Calculated properties

formula, space group, functional, calculated band gap [eV]
Ag3NiNbO5, #99, r²SCAN+U, 0.00
Ca2WTiO6, #12, LDA, 0.00